Computed values

PBE+D3(BJ) run on MoW3S4Se4 (No. 156) finished: volume of the unit cell = 222.9 Å³, number of formula units Z = 1, volume per atom = 18.57 Å³
PBE0 run on Hf2SrBa2O7 (No. 139) finished: unit-cell volume = 372.2 Å³, number of formula units Z = 2
PET-OMAD-S (machine-learned potential) run on Zn3SeTe2 (No. 156) finished: conventional cell volume = 156.6 Å³, number of formula units Z = 1
PBE run on Bi2Sr4PN (No. 38) finished: unit cell volume (Z = 2) = 501.2 Å³
r2SCAN+U run on GaFe3La2Ba4O12F2 (No. 51) finished: cell volume V (48 atoms) = 679.2 Å³
PBEsol run on VTi3CN3 (No. 25) finished: volume of the conventional unit cell (8 atoms) = 73.55 Å³, volume per atom = 9.193 Å³
r²SCAN run on NaPdPb (Fmmm) finished: conventional cell volume = 534.7 Å³, number of atoms in the cell = 24, volume per atom = 22.28 Å³
r2SCAN+SOC run on cubic Laves phase Rh2La finished: unit cell volume (24 atoms) = 448.2 Å³
r²SCAN run on SnCu4Mn (No. 216) finished: cell volume V (24 atoms) = 331.9 Å³
r2SCAN+rVV10 run on Bi2Pb3Se6 (No. 166) finished: conventional cell volume (hexagonal axes) = 955.0 Å³, number of atoms in the cell = 33
MACE-MPA-0 (machine-learned potential) run on Nb2MoPt (P4/mmm) finished: volume of the conventional unit cell = 67.02 Å³, number of atoms in the cell = 4
r²SCAN run on AlLi3S2 (No. 164) finished: unit cell volume (6 atoms) = 103.3 Å³